Simulation summary

Calculations on Ga2SiSe [No. 122] with r²SCAN (remark: signs depend on the cell's orientation) yield a piezoelectric stress coefficient e14 of 0.40 C/m2 and a piezoelectric stress coefficient e36 of 0.39 C/m2. Calculations on Mn2WB4 [No. 71] with r²SCAN yield a % change in a per 1% change in cell volume of 0.29, a Δb/b (%) per 1% ΔV/V of 0.38 and a percent expansion of the c axis for 1% volume expansion of 0.33. With r²SCAN, we obtain for Rh5Ca2B4 [No. 69] a ρa(300 K) of 45 μΩ·cm, a resistivity ρb at T = 300 K of 45 μΩ·cm and a ρ (I ∥ c) at 300 K of 42 μΩ·cm. Calculations on GaPtHf [No. 190] with r²SCAN yield a volume-normalized absorption cross section of a small nanosphere in water (400–700 nm) of 11 μm²/μm³ and a volume-normalized absorption cross section of a small nanosphere in water (700–1350 nm) of 3.0 μm²/μm³. Calculations on Bi3GaSe3Te3 [No. 6] with LDA yield a lowest ω_opt(Γ) (< 0 if imaginary) of -44.40 1/cm. Calculations on Y4BaS6(001) surface [No. 63] (outermost layer a half-occupied layer of BaS, subsurface S) with r²SCAN yield a displacement of surface barium atoms away from the middle of the slab of -0.28 Å and a displacement of surface sulfur atoms away from the middle of the slab of 0.09 Å. With HSE06 with spin-orbit coupling where it matters, over all directions, we obtain for alpha-strontium aluminate a me* of 0.44 m_e. With r2SCAN with HSE06 band edges, we obtain for Bi vacancy in Bi2CuSbO6 [P21/c] (in the growth that favours it most) (remark: further charges may be stable) a formation energy at the VBM for charge state -2 of 2.93 eV and a formation energy at the VBM for charge state -3 of 4.66 eV. With HSE, we obtain for iron(II) fluoride(110) surface [No. 12] (3.7 Å thick film) (remark: not the ground state) a surface ionization potential of 5.4 eV. Calculations on AlCu2BS4 [No. 39] with SevenNet-0 (machine-learned potential) yield a bulk modulus B0 of 87 GPa. Calculations on Al4C2SSe [No. 82] with PET-OMat-S+D3(BJ) (machine-learned potential) yield a formation energy per atom of -0.5 eV per atom. With r2SCAN+U, we obtain for CaMo2O4 [Pmmn] an electron density-of-states effective mass of 0.92 m_e, a CB effective density of states at 300 K of 2.2e+19 cm^-3, an energy difference from the first conduction band to the next with the same spin of 0.26 eV, a hole effective mass mp* of 4.7 m_e, a density-of-states mass md* for holes of 7.5 m_e and a valence-band effective DOS at 300 K of 5.1e+20 cm^-3.